Simulation summary

r2SCAN predicts that La3ZnAlS7 (P63) (at 600 K) has a lattice thermal conductivity (κl) along [100] of 0.88 W/(m K), a lattice contribution to the b-axis thermal conductivity of 0.88 W/(m K) and a LTC along the c-axis of 1.2 W/(m K).